Sc3As2Se (space group Immm, No. 71) / hybrid DFT (HSE06) (remark: without LO-TO splitting) / highest Γ-point phonon frequency: 261 1/cm
Na2IrH2F8 (space group C2/m, No. 12) / DFT (r2SCAN) / volume magnetization μ0M: 0.079 T
V2CrNi9 (space group P4/mmm, No. 123) / DFT (r2SCAN) / d(log moment)/d(log volume): 0.86 / bulk modulus of elasticity: 218 GPa
C7H4O6Ru (space group P21/c, No. 14) / r²SCAN+rVV10 / NN H–O separation: 1.01 Å / NN H–C separation: 1.08 Å / NN C–O separation: 1.14 Å / NN Ru–C separation: 1.93 Å
La2CuSb4 (space group P-4m2, No. 115) / PBEsol + SOC / ħω_ph at 50% of cumulative ρ(77 K): 11 meV
ZnNiAlO4 (space group C2/c, No. 15) / r²SCAN+U / effective mass mn* for electrons 4° away from the a axis: 1.0 mₑ / effective electron mass in the b direction: 1.1 mₑ / me* (4° from c*): 1.2 mₑ
MgHg2ZnTe4 (space group Pmm2, No. 25) / DFT-PBEsol / E_form: -0.4 eV per atom
Ti2VSSe5 (space group P3m1, No. 156) / r²SCAN+D3(BJ) / ρ_calc: 5.081 g/cm3 / avg. NN distance rNN: 2.498 Å / unit-cell edge length a: 3.476 Å / c: 17.92 Å / average distance from the Ti site to its 6 nearest neighbors: 2.533 Å
HgZn7S6Te2 (space group P3m1, No. 156), under biaxial strain of +1% in the (0001) plane / hybrid DFT (HSE06) / computed electronic band gap: 1.0 eV
CaBiO(PO4) (space group P-1, No. 2) / DFT (r2SCAN) / number of 6s electrons per bismuth atom in filled states: 1.7 / band center ε_6s − E_VBM of occupied Bi states: -7.92 eV / number of 6p electrons per bismuth atom in filled states: 1.4 / band center ε_6p − E_VBM of occupied Bi states: -3.53 eV / number of 3p electrons per phosphorus atom in filled states: 1.0 / band center ε_3p − E_VBM of occupied P states: -5.23 eV
AgIn3Sn2Se8 (space group R3m, No. 160) / r²SCAN+rVV10 / centre of gravity of the occupied Sn 5s states with respect to the Fermi energy: -7.16 eV / number of 5p electrons per tin atom in filled states: 1.9 / number of 4p electrons per selenium atom in filled states: 4.5 / centre of gravity of the occupied Se 4p states with respect to the Fermi energy: -3.39 eV
RuPSe (space group P21/c, No. 14), Se-site I (I_Se) / hybrid DFT (HSE06) / (+/0) CTL above the VBM: 0.48 eV / (+/0) CTL below the CBM: 0.34 eV / (0/-) CTL above the VBM: 0.61 eV / (0/-) CTL below the CBM: 0.21 eV
Bi2S2Se (space group R-3m) / HSE06+D3 / ρ_calc: 6.805 g/cm3 / avg. NN distance rNN: 2.787 Å / unit-cell edge length a: 4.054 Å / c: 28.86 Å / average distance from the Bi site to its 6 nearest neighbors: 2.889 Å
Ba2RhZn (space group P21/m, No. 11) / DFT (r2SCAN) / R at λ = 450 nm: 55 % / R at λ = 550 nm: 48 % / R at λ = 633 nm: 46 % / R at λ = 650 nm: 46 %
ZnBeSe2 (space group I-42d, No. 122) / derived from AMSET without the carriers' screening of phonons (r²SCAN's bands fitted to HSE06's, with spin-orbit coupling), and from the phonons' Boltzmann equation (r²SCAN) / maximum n-type thermoelectric figure of merit at 600 K (κL scaled from 300 K): 0.087
Cm2Sb (space group I4/mmm, No. 139) / r²SCAN+rVV10 / curium 6d projected DOS at the Fermi energy per eV per curium atom: 0.66 / curium 5f projected DOS at the Fermi energy per eV per curium atom: 0.095 / Sb 5s PDOS at EF (states/eV/Sb atom): 0.016 / Sb 5p PDOS at EF (states/eV/Sb atom): 0.11
La2RhAg (space group R3m, No. 160) / DFT (r2SCAN) / ωp: 2.50 eV / vF,rms: 3.86 ×10⁵ m/s / ρ·λ: 32.4 ×10⁻¹⁶ Ω m² / plasma frequency along the direction where it is lowest: 2.30 eV / maximum Drude plasma frequency: 2.60 eV / figure of merit ρλ along the optimal transport axis: 30.9 ×10⁻¹⁶ Ω m²
Ba3Ir2Ga4 (space group C2/m, No. 12) / DFT (r2SCAN) / free-carrier plasma energy without interband screening: 2.70 eV / minimum unscreened ħω_p over polarizations: 2.03 eV / lowest plasmon frequency: 11.23 eV / fraction of incident sunlight absorbed by an opaque specimen: 48 % / luminous transmittance of a 10 nm thick film: 34 % / spectral width of the hyperbolic regime: 0.00 eV
W2Ru5Cu (space group Amm2, No. 38) / hybrid DFT (HSE06) (remark: without LO-TO splitting) / highest Γ-point phonon frequency: 262 1/cm
Cr3NiAl4 (space group P4/mmm, No. 123) / DFT (r2SCAN) / E_form: -0.3 eV per atom
Fr2TlSbI6 (space group Fm-3m, No. 225) / r²SCAN+rVV10 / computed electronic band gap: 0.8 eV
ScTa2Mn9 (space group R-3m, No. 166) / DFT (r2SCAN) / cell volume per atom: 15 Å³ per atom
Y2CoGaC (space group P4/mmm, No. 123) / DFT (r2SCAN) / cell volume per atom: 18 Å³ per atom
amorphous (ZnO)0.6(Ga2O3)0.176(SiO2)0.224 / r²SCAN+rVV10 (remark: a learned potential made the glass) / volumetric mass density: 4.702 g/cm3 / modulus of elasticity: 88.207 GPa / average coordination number of the cations: 4.237 / bond length averaged over all bonds: 1.890 Å / formation energy per atom: -2.033 eV per atom
AuSb3O6 (space group P2/m, No. 10) / TM / E_form: -1.0 eV per atom
CaLa2S4 (space group Pnma, No. 62) / r²SCAN+rVV10 shifted to the HSE06 gap / computed excess of the optical onset over the energy gap: 0.50 eV / energy at which direct absorption first reaches 10 per micrometre: 3.69 eV / α_direct at λ = 589 nm: 0.00 per μm / ideal PCE at 0.5 μm absorber thickness (direct transitions only): 3.1 %
TlCr4VS8 (space group Cm, No. 8) / DFT (r2SCAN) / C11: 109 GPa / C12: 28.8 GPa / C13: 37.7 GPa / C22: 147 GPa / C23: 36.3 GPa / C33: 108 GPa
V3FePt12 (space group P4/mmm) / DFT (r2SCAN) / E_form: -0.5 eV per atom
InAlNbTe5 (space group P21, No. 4) / r²SCAN+rVV10 / E_form: -0.5 eV per atom
Cu2AgSn (space group Fm-3m, No. 225) / DFT (r2SCAN) / shear modulus G: 24.7 GPa / modulus of elasticity: 69.1 GPa / Poisson's ratio σ: 0.40 / ρ_calc: 9.39 g/cm3 / bulk modulus of elasticity: 111 GPa / universal elastic anisotropy (AU): 11
K2BeO2 (space group P21/c), neutral Be vacancy, Be-rich / DFT (r2SCAN) / E_f: 6.5 eV
BaCu2Sn2 (space group P4/nmm, No. 129) / DFT (r2SCAN) / ε1 at 633 nm: -5.2 / imaginary part of the dielectric function at 633 nm: 9.2